Computed values

Formula  Space group  System  Functional  Remark  Result
melt-quenched amorphous titanium hafnium aluminum oxide (Hf/(Ti+Hf+Al) = 0.33, Al/(Ti+Hf+Al) = 0.17)  -  -  r2SCAN+rVV10  a learned potential made the glass; this method failed its lab check; its conductivities tend to be low  Allen–Feldman thermal conductivity κAF at 300 K 1.03 W/(m K); thermal diffusivity D at T = 300 K 0.388 mm²/s
CuBr(100) with a MgSiAs2(001) overlayer, fit 2  -  -  r2SCAN+rVV10  -  interfacial work of separation 1.33 J/m2; minimum atom–atom separation across the interface 2.28 Å; interfacial dipole step Δ_dip -1.06 eV
trigonal RbKTcBr6  P-31c, no. 163  -  r2SCAN+rVV10  -  E_above_hull 99 meV/atom; cohesion energy 3.12 eV per atom; mass density 3.58 g/cm^3
trigonal Ba2PdCrO6  P-3m1, no. 164  -  DFT-r2SCAN  -  E_above_hull 160 meV/atom; cohesion energy 4.99 eV per atom; mass density 6.20 g/cm^3
trigonal RbYNiCl6  P312, no. 149  -  r2SCAN+U+rVV10  -  total magnetic moment per atom 0.2 μB/atom
tetragonal Sc3Ru2  I4/mmm, no. 139  -  DFT-r2SCAN  -  plasma energy 4.44 eV; Fermi-surface rms average of vF 5.32 ×10⁵ m/s; λ × ρ0 14.1 ×10⁻¹⁶ Ω m²; lowest Drude plasma frequency 4.13 eV; maximum plasma energy ħω_p 4.99 eV; ρλ product along the best axis 11.9 ×10⁻¹⁶ Ω m²
monoclinic La6N5S  C2/m, no. 12  -  DFT-r2SCAN  -  density of states at the Fermi level 0.18 per eV per atom
LiScTeS4  Imma  -  DFT-r2SCAN  -  Sc NQCC (absolute value) 5.52 MHz; Sc NQR frequency ν_NQR (highest line) 1.18 MHz; Vzz(Te) -5.64 ×10²¹ V/m²; quadrupole asymmetry parameter for tellurium 0.39
monoclinic Ga4TiO8  C2/m, no. 12  temperature: 600 K  DFT-r2SCAN  -  phonon thermal conductivity in the a direction inside one 100 nm grain 2.2 W/(m K); b-axis lattice thermal conductivity of a single 100 nm grain 6.7 W/(m K); κL along c in a single 100 nm grain 2.8 W/(m K)
Ti3Sn  Pm-3m  (110) surface, ending in half a plane of Ti over TiSn  DFT-r2SCAN  -  Δz of surface Ti (positive away from the slab center) -0.30 Å
Ge2SSe  Pmn21  -0.8% biaxial strain in the (010) plane  rev-vdW-DF2  -  directional harmonic mean hole mass ⟨1/mh*⟩⁻¹ 0.276 m_e; strain-induced change in total energy 1.029 meV/atom; mean in-plane normal stress in the tension-positive convention -0.824 GPa
orthorhombic Hf6AlP2  Pnma, no. 62  -  r2SCAN+rVV10  -  average volume per atom 19 Å^3/atom